Computed values

compound & space group & theory & result \\
\hline
Te$_{2}$PtS$_{6}$ & No. 12 & rev-vdW-DF2 & volume of the conventional unit cell (18 atoms) 419.6 Å³; volume per atom 23.31 Å³ \\
CsMg(BF$_{4}$)$_{3}$ & No. 167 & r2SCAN meta-GGA & unit cell volume (hexagonal axes) 1445 Å³; number of atoms in the cell 102 \\
CSi$_{7}$ & No. 156 & MACE-MPA-0 (machine-learned potential) & cell volume (Z = 1) 144.0 Å³ \\
RbLiHgSe$_{2}$ & No. 119 & vdW-DF3-opt2 & cell volume (Z = 2) 265.7 Å³; volume per atom 26.57 Å³ \\
Pd$_{2}$ZrGa & No. 225 & OFR2 & volume of the unit cell 260.2 Å³; number of formula units Z 4 \\
Cd$_{5}$Se$_{4}$Te & No. 12 & PET-OMat-S (machine-learned potential) & cell volume V 496.5 Å³; number of atoms in the cell 20 \\
KCuF$_{4}$ & No. 11 & r2SCAN meta-GGA & conventional cell volume (Z = 4) 338.9 Å³; volume per atom 14.12 Å³ \\
TiV2Cr & Fm-3m & r2SCAN meta-GGA & unit cell volume 215.0 Å³; number of atoms in the cell 16; volume per atom 13.44 Å³ \\